Computed values

compound & space group & case & functional & phonon-limited resistivity at 300 K [μΩ cm] & lab value \\
\hline
V2Nb & Fd-3m, #227 & - & PBEsol & 97.3 & - \\
NbMo2 & P4/mmm & - & PBEsol & 4.6 & - \\
GaRhIrTi & I-4m2, #119 & - & r2SCAN & 19.9 & - \\
Ag7Ni & Fm-3m, #225 & - & r2SCAN & 3.1 & - \\
Sn3PdIr2Sc3 & P-62m, #189 & - & r2SCAN & 47.0 & - \\
AlNb & P6_3/mmc, #194 & - & r2SCAN & 17.7 & - \\
Al7Ag2 & P-31m, #162 & - & r2SCAN & 6.8 & - \\
AlZr3 & Pmmn, #59 & constrained to the Zr3Sn lattice & PBEsol & 115.1 & unstrained AlZr3 (Pm-3m): resistivity 93 μΩ cm (293 K) \\